Computed values

With r2SCAN+rVV10, we obtain for MnNb3Se6 (P6322) a magnetic moment of 4.29 μB per formula unit.

With r2SCAN+rVV10, we obtain for V$_{8}$GaC$_{4}$ (C2/m) a net moment per formula unit of 0.00 μB.

With r2SCAN meta-GGA, we obtain for RaTaAsO$_{5}$ (Pnma) a total magnetic moment of 0.00 μB/formula unit.

Calculations on RbSc$_{2}$Ti$_{3}$N$_{6}$ (P2$_{1}$/m) with r2SCAN meta-GGA yield a total magnetic moment per formula unit of 0.00 μB.

Calculations on Co$_{5}$Pd (P$\bar{3}$m1) with DFT (PBEsol) yield a net magnetic moment of 8.41 μB/formula unit.

With HSE06 hybrid DFT, we obtain for TlCr$_{3}$O$_{8}$ (C2/m) a M$_{tot}$ per f.u. of 0.00 μ_B.

Calculations on distorted antiperovskite Ca$_{3}$AsN with r2SCAN meta-GGA yield a total moment μ$_{tot}$ of 0.00 μB per formula unit.

With SCAN, we obtain for MnFePd$_{3}$Ni$_{3}$ (P$\bar{4}$m2) (remark: another spin order may be lower) a magnetic moment of 10.43 μB per formula unit.

Calculations on CuGeAsTe (R3m) with r2SCANh yield a magnetic moment of 0.00 μB per formula unit.

With PBE0, we obtain for BaWO$_{3}$(TeO$_{3}$) (R3) a magnetic moment of 0.00 μB/formula unit.

Calculations on FeCu8 (I4/mmm) with r2SCAN meta-GGA yield a total spin moment per formula unit of 0.00 μB.

With r2SCAN meta-GGA, we obtain for LiMn(SO$_{4}$)F (P$\bar{1}$) a total spin moment per formula unit of 0.00 μB.